Calculated properties

CoSn(SO4)2 (P-1, No. 2)
functional: HSE06
computed band gap: 4.73 eV

BaCaMgSbP (Cmc21)
functional: r²SCAN+rVV10
nearest neighbours (Mg–P): 2.61 Å
nearest neighbours (Ca–P): 2.85 Å
nearest neighbours (Mg–Sb): 2.90 Å
nearest neighbours (Ba–P): 3.17 Å

TiPd2Cu (P4/mmm, No. 123)
functional: r2SCAN
quadrupole coupling size (Pd): 77.3 MHz
highest NQR line (Pd): 23.2 MHz
field gradient Vzz (Cu): 5.33 ×10²¹ V/m²
field gradient's asymmetry (Cu): 0.00
quadrupole coupling size (Cu): 28.3 MHz
highest NQR line (Cu): 14.2 MHz

La2Pd4As3Te (P-4m2, No. 115)
functional: r2SCAN
plasma frequency: 3.84 eV
rms Fermi velocity: 5.02 ×10⁵ m/s
resistivity times mean free path: 18.0 ×10⁻¹⁶ Ω m²
lowest plasma frequency: 3.14 eV
highest plasma frequency: 4.15 eV
resistivity times mean free path along best axis: 15.7 ×10⁻¹⁶ Ω m²

C7H11N3O3 (P-1, No. 2)
functional: r²SCAN+rVV10 shifted to the HSE06 gap
refractive index at 589 nm (at 11° from a): 1.50
refractive index at 589 nm (at 43° from c): 1.82
refractive index at 589 nm (at 49° from b): 1.89

BaSrPtAu (P3m1, No. 156)
functional: r2SCAN
resistivity times mean free path along worst axis: 40.9 ×10⁻¹⁶ Ω m²

TlSbP2S6 (P21, No. 4)
functional: r²SCAN+rVV10 and r²SCAN
remark: signs depend on the cell's orientation
piezoelectric stress coefficient (e34): 0.08 C/m²
piezoelectric stress coefficient (e36): -0.04 C/m²

RbBe2ScCl8 (R-3, No. 148)
functional: HSE06
computed band gap: 4.41 eV

Pd3Cu7 (C2/m)
functional: r2SCAN
elastic constant (C46): 11.7 GPa

Ti2Cl3Br3 (Amm2, No. 38)
functional: r²SCAN+D3(BJ)
formation energy: -1.78 eV per atom

ZrTiSnO6 (P42nm, No. 102)
functional: r2SCAN
elastic constant (C11): 270 GPa
elastic constant (C12): 183 GPa
elastic constant (C13): 156 GPa
elastic constant (C33): 450 GPa
elastic constant (C44): 102 GPa
elastic constant (C66): 211 GPa

ScZr3O (Pm-3m)
functional: LDA
lowest optical phonon at the zone centre (negative if imaginary): 164.4 cm⁻¹

GeO (Pca21, No. 29)
functional: r²SCAN+rVV10
rms displacement along one axis at 298 K (Ge): 0.104 Å
rms displacement along one axis at 298 K (O): 0.111 Å

NiAs-type VTe (P63/mmc), (10-12) surface
functional: r2SCAN
surface ionization energy: 4.24 eV

Na2ScO6Cl (R-3, No. 148)
functional: r2SCAN
formation energy: -1.16 eV per atom

Ga_Si at the C54-TiSi2(010)/Si(001) interface, 1.35×10¹⁴ per cm²
functional: r2SCAN
remark: an idealized interface; this method failed its lab check
shift of the electron barrier (doped less clean): 0.03 eV

LiPdH (P4/mmm)
functional: r2SCAN
volume: 10.0 Å³ per atom

WMoO6 (R3m, No. 160), -0.5% biaxial strain in the (0001) plane
functional: HSE06
volume: 13.9 Å³ per atom

Hf3N (P6322, No. 182)
functional: PBEsol+SOC
superconducting temperature at other mu star (0.10): 0.00 K
superconducting temperature at other mu star (0.16): 0.00 K

Fr2PdP (Amm2, No. 38)
functional: r²SCAN+rVV10
sizes of spin moments (with spin-orbit coupling, Pd): 0.15 μB

Ca3Pd4Al4 (Immm, No. 71)
functional: r2SCAN
elastic constant (C44): 20.4 GPa
elastic constant (C55): 22.4 GPa
elastic constant (C66): 59.4 GPa

melilite-type Sr2CoGe2O7 (101), O (out of GeO) termination above Sr, O, O, Ge (out of GeO) and O
functional: r²SCAN+U
tensile surface stress averaged over directions: 0.2 N/m

CsZr2Br9 (P2/c, No. 13)
functional: r²SCAN+rVV10
quadrupole coupling size (Zr): 6.89 MHz
highest NQR line (Zr): 1.98 MHz

NiPd3Se4 (P42/m, No. 84)
functional: HSE06
computed band gap: 0.41 eV

PdNiIn2 (Fm-3m, No. 225)
functional: PBEsol+DMFT
largest lasting moment of a d shell in the paramagnet: 0.054 μB
largest instantaneous moment of a d shell: 0.930 μB
mass enhancement of the quasiparticles: 1.178

Y3C2Sb (P63/mmc, No. 194)
functional: r2SCAN
unscreened plasma energy of free electrons: 4.11 eV
least unscreened plasma energy over polarisations: 0.98 eV
lowest plasmon: 13.89 eV
sunlight absorbed by an opaque piece: 52 %
daylight through a 10 nm film: 38 %
width of hyperbolic range: 0.23 eV

ZrNi4Ru (F-43m)
functional: r2SCAN
log moment slope with log volume: 2.36
hydrostatic bulk modulus: 205 GPa

Pt3Cd (Pm-3m), -0.8% biaxial strain in the (001) plane
functional: PET-MAD-S 1.6 (machine-learned potential)
remark: without LO-TO splitting
highest zone-center phonon frequency: 189 cm⁻¹

YSc2AlN4 (R-3m, No. 166), +0.8% biaxial strain in the (10-10) plane
functional: r2SCAN
lowest optical phonon at the zone centre (negative if imaginary): 128.7 cm⁻¹

Sn2SSeTe2 (P3m1, No. 156)
functional: rVV10
remark: doubtful: it relaxed to a cell whose proportions differ from the given one's by over 8%
elastic constant C33: 41.31 GPa
elastic constant C44: 9.00 GPa
Poisson's ratio (Hill average): 0.376

Sc2Ge2Se5 (Cm, No. 8)
functional: OFR2
remark: doubtful: it includes the strain energy of another functional's geometry
formation energy: -1.06 eV per atom

wurtzite BeO, +1% biaxial strain in the (10-10) plane
functional: HSE06+BSE
binding energy of the lowest direct exciton: 0.650 eV
energy of the lowest bright exciton: 8.742 eV
refractive index at 589 nm with excitons: 1.793
lab value: unstrained BeO (hexagonal, P63mc): refractive index = 1.72 (at 589 nm); unstrained BeO (wurtzite, P63mc): exciton binding energy = 175 meV